Simulation summary

Crystal	Space group	System	Functional	Remark	Result
CaPdF4	I4/mcm, #140	evaluated at temperature T = 600 K	DFT-r2SCAN	-	cubic force at classical thermal amplitudes (% of harmonic) 28; percent of heat-carrying phonon scattering due to four-phonon processes 11; coherence contribution to lattice thermal conductivity in percent 17
Sc2GeSe	R-3m, #166	-	DFT (LDA)	-	lowest ω_opt(Γ) (< 0 if imaginary) 163.0 1/cm
NiAu2(CN)8·8H2O	P-1	-	r2SCAN+rVV10	-	mean Bader atomic volume of nickel 8.6 Å³; mean Bader atomic volume of gold 19.9 Å³; mean Bader atomic volume of carbon 11.6 Å³; mean Bader atomic volume of oxygen 18.2 Å³; mean Bader atomic volume of nitrogen 21.5 Å³; mean Bader atomic volume of hydrogen 1.8 Å³
ZrTi2N4	Cmcm, #63	negative charge carriers (e⁻)	r2SCAN + spin-orbit coupling	The undoped crystal's own electrons and holes change the coefficient by 10 μV/K or more up to 10²⁰ per cm³ at 300 K, up to 10²¹ at 600 K and up to 10²¹ at 900 K, and the second set's often at heavier doping and lower temperature too. Those values, of which some even have their sign reversed, hang on the overlap, and on giving electrons and holes the same relaxation time. r2SCAN can close a real gap. HSE06 gives these bands no gap	S (600 K, doping 1e+18 cm⁻³) 3 μV/K; S (600 K, doping 1e+19 cm⁻³) 3 μV/K; S (600 K, doping 1e+20 cm⁻³) 1 μV/K; S (600 K, doping 1e+21 cm⁻³) -29 μV/K
F	I4/m	at 1 GPa	PET-OMat-S+D3(BJ) (machine-learned potential)	-	lowest ω_opt(Γ) (< 0 if imaginary) -30.28 1/cm
In2AsP	P-4m2, #115	point defect P_In, growth conditions giving the lowest defect formation energy	r2SCAN+rVV10 with HSE06 band edges	-	ΔHf (EF = E_VBM + Eg/2) 1.42 eV
silicon dioxide	Cmc21, #36	-	DFT-r2SCAN	signs depend on the cell's orientation	13 component of the linear electro-optic tensor r -0.08 pm/V; 42 component of the linear electro-optic tensor r 0.08 pm/V; 33 component of the linear electro-optic tensor r -0.07 pm/V; 51 component of the linear electro-optic tensor r -0.05 pm/V; 23 component of the linear electro-optic tensor r 0.00 pm/V
Hf6C	P-31m, #162	-	DFT-r2SCAN	-	average interband contribution to Im(ε) in the 800–2500 nm range 33
Ce6NbO12	R-3, #148	-	DFT-r2SCAN	-	ρ 6.48 g/cm^3; energy above the convex hull of competing phases -15 meV per atom; crystal binding energy relative to isolated atoms 7.03 eV atom⁻¹; D(EF) 0.92 per eV per atom
Pd5ZnSe	P4/mmm	-	r2SCAN + spin-orbit coupling	The undoped crystal's own electrons and holes change the coefficient by 10 μV/K or more up to 10²¹ per cm³ at 300 K, up to 10²¹ at 600 K and up to 10²¹ at 900 K, and the second set's often at heavier doping and lower temperature too. Those values hang on the overlap, and on giving electrons and holes the same relaxation time. r2SCAN can close a real gap. HSE06 gives these bands no gap	conductivity-to-relaxation-time ratio (undoped, a direction, 300 K) 130 ×10¹⁸ per Ω m s; conductivity-to-relaxation-time ratio (undoped, a direction, 600 K) 130 ×10¹⁸ per Ω m s; conductivity-to-relaxation-time ratio (undoped, a direction, 900 K) 140 ×10¹⁸ per Ω m s; conductivity-to-relaxation-time ratio (undoped, c direction, 300 K) 250 ×10¹⁸ per Ω m s; conductivity-to-relaxation-time ratio (undoped, c direction, 600 K) 250 ×10¹⁸ per Ω m s; conductivity-to-relaxation-time ratio (undoped, c direction, 900 K) 240 ×10¹⁸ per Ω m s
Sr2Zn2P3	C2/m, #12	-	DFT-r2SCAN	-	V/N 22 Å^3/atom
Y4CS3	I4/mmm, #139	point defect P_S (site 1 of 2), 1 in every 12 substituted	DFT-HSE06	doubtful: it includes the strain energy of another functional's geometry	ΔE_sub 0.9 eV
platinum diarsenide	Pa-3, #205	point defect Se_As, growth conditions giving the lowest defect formation energy	r2SCAN with HSE06 band edges	further charges may be stable	ΔHf (EF = E_VBM + Eg/2) 0.04 eV
V2CrGa	Ama2, #40	-	DFT-r2SCAN	-	ρλ product along the least favorable axis 22.0 ×10⁻¹⁶ Ω m²; spin polarization P of the electric current 10 %
thallium(I) hexafluorosilicate	Fm-3m, #225	-	DFT-r2SCAN	-	6s-projected electron count per Tl site in the occupied bands 1.9; band center ε_6s − E_VBM of occupied Tl states -1.31 eV; 6p-projected electron count per Tl site in the occupied bands 0.4; band center ε_6p − E_VBM of occupied Tl states -3.06 eV; 3p-projected electron count per Si site in the occupied bands 0.7; band center ε_3p − E_VBM of occupied Si states -4.98 eV
Sb substituting for Ge at the interface between GaAs and the Ge(001) substrate	-	1.55×10¹⁴ atoms/cm²	DFT-r2SCAN	-	solute segregation energy ΔE_seg referenced to a bulk-like site in Ge -0.09 eV
Zn2GeSiP4	I-4, #82	point defect O_P	DFT-HSE06	-	(+1/0) defect level above the top of the valence band 0.98 eV; (+1/0) defect level below the bottom of the conduction band 0.91 eV; (0/-1) defect level above the top of the valence band 0.99 eV; (0/-1) defect level below the bottom of the conduction band 0.90 eV
Ba4NiRh2Zn	P-6m2, #187	inner-shell 2p electrons of Ni atoms, reference: NiAl, in space group 221	DFT-r2SCAN	-	core-level binding energy referenced to the Fermi level 851.85 eV; ΔBE -0.95 eV; ΔBE (initial-state contribution) -0.70 eV; final-state part of the XPS binding energy shift -0.25 eV
Ni7B3	P63mc, #186	-	DFT-r2SCAN	-	ħω_p (r²SCAN) 3.06 eV; electrical resistivity of a square nanowire 8 nm wide at room temperature (r2SCAN) 25.3 μΩ cm; ρph(77 K) from Ziman's formula with r2SCAN 4.49 μΩ cm; Drude mean free time of electrons at room temperature from the r2SCAN functional 16.1 fs; temperature coefficient of resistivity (TCR) due to electron-phonon scattering at room temperature, calculated with r2SCAN 0.391 % per K; ρ_max/ρ_min over crystal directions 2.84
Fm-3m Rh(111) on Imma SiB3(110)	-	-	r2SCAN+rVV10	-	shortest interfacial contact distance 2.04 angstrom; potential step due to the interface dipole 1.07 eV
OsAu5	Cmmm, #65	-	DFT-PBEsol	-	lowest ω_opt(Γ) (< 0 if imaginary) 76.78 1/cm
InMoSbO6	P42nm, #102	-	DFT-r2SCAN	-	E_above_hull 65 meV per atom; crystal binding energy relative to isolated atoms 4.86 eV atom⁻¹; ρ 6.59 g/cm^3; formation energy per atom including spin-orbit coupling -1.781 eV atom⁻¹
crystalline HfTa/ZrO2, with 2 O/nm² at the interface	-	-	DFT-r2SCAN	a learned potential made the glass	vacuum work function of the electrode cleaved from the insulator 4.261 eV; work per unit area to separate the interface without relaxation 3.591 J/m²
R-3m MoB2(01-12) on I41/amd YVO4(100)	-	-	r2SCAN+rVV10	-	shortest interfacial contact distance 1.44 angstrom; potential step due to the interface dipole -0.35 eV